DFT results

* Rb₃ZnCl₆ [#36]: r²SCAN+rVV10 states at the Fermi level 0.056 per eV per atom
* TiNiSi-type LaPdSn(001) surface, 7.9 Å thick film: r2SCAN meta-GGA surface energy 1.23 J/m²
* RbNd₂CuS₄ [#63], T/K = 300: r2SCAN meta-GGA lattice thermal conductivity 2.3 W/(m K), isotopically pure lattice thermal conductivity 2.3 W/(m K), lattice thermal conductivity in 100 nm grains 1.6 W/(m K), lattice thermal diffusivity 1.5 mm²/s, isochoric heat capacity 1.54 MJ/(m³ K), heat capacity weighted anharmonic linewidth percent of frequency 2.6
* In₅GaBi [#123]: r2SCAN meta-GGA volume 27.0 Å³ per atom
* KTl3Np2Te6 [C2/m]: r²SCAN+rVV10 sizes of spin moments (with spin-orbit coupling, Np) 3.47 μB
* Sc₅ZrAg₄ [#123]: r2SCAN meta-GGA absorption of a small sphere in water (400 to 700 nm) 25 μm²/μm³, absorption of a small sphere in water (700 to 1350 nm) 7.9 μm²/μm³
* Sc₄OsCl₄ [#15]: r2SCAN meta-GGA highest phonon frequency 346 cm-1, mean phonon frequency 185 cm-1, Debye temperature of the mean phonon frequency 355 K, widest phonon gap 0 cm-1, zero point energy 34.4 meV/atom, isochoric specific heat at 298 K 0.408 J/(g K)
* PtGe2 [Pnnm]: HSE12 calculated band gap 0.00 eV; vs observed: band gap = 0 eV (metallic, no gap)
* trinickel tellurate (Ni₃TeO₆) [#14]: r²SCAN+U electrons per atom (filled shells, O 2p) 5.1, band centre from the valence band top (filled shells, O 2p) -3.20 eV
* inverse perovskite Sr₃SnO: r2SCAN meta-GGA volume 27.4 Å³ per atom
* PrOBr(001) (P4/nmm) on top of GaAs(100) (F-43m): r²SCAN+rVV10 with HSE06 band edges (remark: 4f levels left out) valence offset (film less substrate) -3.09 eV, conduction offset (film less substrate) 0.987 eV
* Sc₄SiSe₃ [#139], under uniaxial strain of -2% in the [100] direction: r2SCAN meta-GGA lowest optical phonon at the zone centre (negative if imaginary) 100.5 cm⁻¹